We ran r2SCAN meta-GGA on WNi4 (space group I4/m) and found that its total magnetic moment per atom is 0.00 μB/atom. We ran r2SCAN meta-GGA on cubic LaAcRh4 (space group F-43m) and found that its g(EF) is 0.41 per eV per atom. We ran r2SCAN + SOC on rhombohedral La3BiTe3 (space group R-3) (remark: The undoped crystal's own electrons and holes change the coefficient by 10 μV/K or more up to 10¹⁹ per cm³ at 600 K and up to 10²⁰ at 900 K, and the second set's often at heavier doping and lower temperature too. Those values, of which some even have their sign reversed, hang on the gap, and on giving electrons and holes the same relaxation time. r2SCAN usually makes a gap too narrow. HSE06 gives these bands a gap of 0.49 eV) and found that its intrinsic Seebeck coefficient along the a axis at 300 K is 100 μV/K, its intrinsic Seebeck coefficient along the a axis at 600 K is 54 μV/K, its intrinsic Seebeck coefficient along the a axis at 900 K is 18 μV/K, its thermopower S (undoped, c direction, 300 K) is -713 μV/K, its thermopower S (undoped, c direction, 600 K) is -430 μV/K and its thermopower S (undoped, c direction, 900 K) is -330 μV/K. We ran r2SCAN+rVV10 on tetragonal Cs2GeI2Br2 (space group I4/mmm) and found that its hole effective mass in the ab plane is 0.082 m0. When a statistically disordered mixed crystal of BaRh0.5Ir0.5In2 (space group Cmcm) is calculated with r2SCAN meta-GGA, the V/N is 26.2 A^3/atom. When tetragonal BaBi2Sb (space group P4/mmm) is calculated with r2SCAN+rVV10, the Bi quadrupolar coupling constant CQ (absolute value) is 589 MHz, the max. NQR freq. (Bi) is 98.1 MHz, the electric field gradient Vzz at Sb is 30.8 ×10²¹ V/m², the η of the EFG at Sb is 0.00, the Sb quadrupolar coupling constant CQ (absolute value) is 405 MHz and the max. NQR freq. (Sb) is 122 MHz. When alpha-magnesium pyrovanadate (space group P21/c) is calculated with r2SCAN meta-GGA, the vanadium 3d occupation number per atom is 2.9, the centroid of the occupied V 3d PDOS (E_VBM = 0) is -3.12 eV, the oxygen 2p occupation number per atom is 4.9 and the centroid of the occupied O 2p PDOS (E_VBM = 0) is -2.14 eV. When orthorhombic CdSiAsP (space group I212121) is calculated with r2SCAN meta-GGA, the high-frequency dielectric constant is 10.4, the ionic dielectric constant is 2.53, the index of refraction is 3.23, the birefringence is 0.034, the sub-gap reflectivity R is 0.278 and the optical polarizability is 16.3 Å³ per formula unit. When Ba2PtZn (space group Amm2) is calculated with HSE06 hybrid DFT, the lowest q = 0 optical phonon frequency ν_opt (minus sign if imaginary) is 44.44 cm^-1. We ran r2SCAN meta-GGA on V2RuIr (space group P21/m) and found that its logarithmic volume derivative of the magnetic moment is 8.67 and its bulk modulus is 266 GPa. When tetragonal CrFeRh6 (space group P4/mmm) is calculated with r2SCAN meta-GGA, the spectral width of the indefinite-permittivity range is 0.00 eV and the average interband ε₂ between 800 and 2500 nm is 81. When ZrTi4N (space group C2/c) is calculated with PBEsol+DMFT at 600 K with a fixed double counting, paramagnetic, the band gap of the paramagnetic state from DMFT is 0.0 eV, the ratio of the DMFT effective mass to the band mass is 1.17, the γ per formula unit (DMFT) is 11.5 mJ/(mol K²), the largest unscreened (instantaneous) local moment along one axis within DMFT is 1.62 Bohr magnetons and the DMFT long-time local moment along one axis in the paramagnetic state, maximum over sites is 0.12 Bohr magnetons.